crystal, space group, system, method, remark, result
Sr4AgAu3, Pmm2, -, r2SCAN meta-GGA, -, electric field gradient (EFG) V_zz at silver nuclei 6.17 ×10²¹ V/m²; quadrupole asymmetry parameter for silver 0.58
AuTeBr8, P-1, -, r2SCAN+rVV10, -, energy above the hull (EAH) 2 meV atom⁻¹; energy of cohesion 2.08 eV per atom; mass per unit volume 4.92 g/cm3; ΔE_f with SOC -0.264 eV per atom
Mg3Ti4(PO4)6, P-1, -, r2SCAN+U, -, valence band effective density of states N_v at 300 K 1.3e+21 cm⁻³; energy offset ΔE to the next same-spin valence band 0.00 eV; separation of the valence-band edges of the two spin channels 2.44 eV
Ti4Ta2Si3C3, C2/c, -, r2SCAN meta-GGA, -, electric field gradient (EFG) V_zz at tantalum nuclei 5.89 ×10²¹ V/m²; quadrupole asymmetry parameter for tantalum 0.29; Ta NQCC (absolute value) 451 MHz; highest pure quadrupole resonance frequency of tantalum 95.9 MHz
TbTaO4, C2/c, at 600 K, r2SCAN meta-GGA, -, Λ_median of heat-carrying phonons 8.5 nm; median speed of heat-carrying phonons 2.7 km s⁻¹; median lifetime of heat-carrying phonons 3.0 ps
NaPr(SeO4)2, P-1, -, r2SCAN meta-GGA, -, Fröhlich coupling constant α for electrons 3.08; polaron binding energy for electrons 147 meV; polaron mass for electrons 1.1 mₑ; Fröhlich electron-phonon coupling parameter for holes 9.01; effective longitudinal optical phonon frequency 46 meV
sulvanite-type Cu3VTe4, -, "temperature: 600, bands: hse06, carriers: holes, doping: 19", "AMSET without the carriers' screening of phonons (r2SCAN's bands fitted to HSE06's, with spin-orbit coupling)", -, "μ_p at 600 K from AMSET 139 cm²/(V s); μ_h (AMSET, 600 K, second-best axis) 139 cm²/(V s); fraction of hole scattering due to polar phonons in the pure crystal at 600 K 90 %; inverse hole lifetime due to polar phonons in the impurity-free crystal at 600 K 22.2 per ps; hole drift mobility μ computed using AMSET at a carrier density of 10¹⁹ cm⁻³ and 600 K 90 cm²/(V s); p-type conductivity at p = 10¹⁹ cm⁻³ and 600 K (AMSET) 145 S/cm"
BaBi2O4, C2/m, small electron polaron, r2SCAN+rVV10, no self-trapped carrier was found, self-trapping energy 0.00 eV
KLi2As, Pmmn, "V_As^0 center, As-rich regime", r2SCAN meta-GGA, -, unrelaxed E_form 4.31 eV
La6Zn2Ga, Fmmm, -, r2SCAN meta-GGA, -, electric field gradient (EFG) V_zz at zinc nuclei -1.86 ×10²¹ V/m²; quadrupole asymmetry parameter for zinc 0.05; Zn NQCC (absolute value) 5.49 MHz; highest pure quadrupole resonance frequency of zinc 1.65 MHz; electric field gradient (EFG) V_zz at gallium nuclei -0.60 ×10²¹ V/m²; quadrupole asymmetry parameter for gallium 0.10
CaMgInSn, Pmmm, -, r2SCAN meta-GGA, -, ε_2 at 0.5 eV excluding the intraband (Drude) term 36; ε_2 at 0.75 eV excluding the intraband (Drude) term 43; ε_2 at 1 eV excluding the intraband (Drude) term 54; ε_2 at 1.25 eV excluding the intraband (Drude) term 40; ε_2 at 1.5 eV excluding the intraband (Drude) term 26; ε_2 at 2 eV excluding the intraband (Drude) term 16
CoGaAl, Pnma, -, r2SCAN meta-GGA, -, ρ_a(300 K) 24 micro-ohm cm; b-axis resistivity at 300 K 11 micro-ohm cm; c-axis resistivity at 300 K 30 micro-ohm cm